Computed values

Crystal	Space group	Method	Remark	Result
Si5C3Ge2	Cm	PET-OMat-S (machine-learned potential)	-	volume of the unit cell 282.1 Å³; number of formula units Z 2; volume per atom 14.10 Å³
Ga2Al3AsSb4	Cm, #8	r²SCAN	-	unit cell volume (20 atoms) 558.5 Å³; volume per atom 27.92 Å³
BaTeO3	P21/m, #11	r²SCAN	-	cell volume V 187.7 Å³; number of atoms in the cell 10; volume per atom 18.77 Å³
MoCuTlSe2S2	C2, #5	r²SCAN	-	volume of the conventional unit cell (Z = 2) 379.5 Å³
CdLi6O4	P42/nmc, #137	GGA-PBE	-	cell volume 222.5 Å³; number of formula units Z 2
HgZnSe2	P3m1	MACE-MPA-0+D3(BJ) (machine-learned potential)	-	volume of the unit cell 104.0 Å³; number of formula units Z 1
V3Ag2	I4/mmm	GGA-PBEsol	-	volume of the conventional unit cell 145.0 Å³; number of formula units Z 2
B2 MnPt	Pm-3m	PET-OMat-S (machine-learned potential)	not the ground state	conventional cell volume 30.44 Å³; number of formula units Z 1; volume per atom 15.22 Å³
scheelite-type MoCaO4	I41/a, #88	HSE06+D3	-	volume of the unit cell 303.4 Å³; number of formula units Z 4
TiP2S8	P-4n2, #118	r²SCAN+rVV10	-	cell volume 1056 Å³; number of formula units Z 4
Nb2WC2	R3m	PET-OMat-S (machine-learned potential)	-	conventional cell volume (hexagonal axes, 15 atoms) 190.0 Å³
ScB5As6	Amm2, #38	LDA	-	cell volume V 371.2 Å³; number of atoms in the cell 24
LaZnPO	P4/nmm	AM05	-	cell volume (8 atoms) 140.8 Å³
Zn2Pb2SbPAs2	P1	PET-OMAD-S (machine-learned potential)	-	volume of the unit cell 429.2 Å³; number of formula units Z 2; volume per atom 26.82 Å³
GaNi2Ru	P4/mmm, #123	MACE-MPA-0 (machine-learned potential)	-	cell volume (Z = 1) 49.41 Å³; volume per atom 12.35 Å³
MoWZn2N4	P-6m2, #187	AM05	-	unit-cell volume (8 atoms) 77.70 Å³
CaB6	Pm-3m	LDA	-	cell volume V (Z = 1) 68.38 Å³; volume per atom 9.769 Å³
Yb2LuO5B	P2/m, #10	r²SCAN	-	unit cell volume 236.3 Å³; number of formula units Z 2
CuZrGe2	P4/nmm, #129	LDA	-	cell volume 125.7 Å³; number of formula units Z 2; volume per atom 15.71 Å³
3R-ScCuO2	-	B3LYP	-	volume of the unit cell (hexagonal axes) 157.3 Å³; number of formula units Z 3
Mg6S5Te	Cm	r²SCAN	-	cell volume V (Z = 2) 583.4 Å³
TaW	P21/m, #11	EAM (force field)	-	conventional cell volume (4 atoms) 67.28 Å³; volume per atom 16.82 Å³
TiZn2O4	P-3m1, #164	MACE-MPA-0 (machine-learned potential)	-	volume of the unit cell 168.1 Å³; number of formula units Z 2
CuYO3	Pm-3m, #221	SevenNet-0 (machine-learned potential)	-	conventional cell volume 54.16 Å³; number of atoms in the cell 5; volume per atom 10.83 Å³